Compound	Symmetry	Theory	Minimum optical phonon frequency ω$_{min}$ at the Γ point (imaginary modes negative) [cm⁻¹]	Mean linear expansion coefficient α at 300 K [ppm/°C]	Grüneisen parameter at 300 K	Constant-pressure heat capacity (Cp) at 300 K [J/(mol K)]	Entropy at 298.15 K [J/(mol K)]
TiWRu$_{6}$	No. 123	DFT (PBEsol)	115.4	7.819	2.429	198.96	268.88